First-principles data

crystal	space group	case	method	binding energy from the valence band top [eV]
Gd2Sn2O7	Fd-3m	O 1s core level	DFT-HSE06	526.55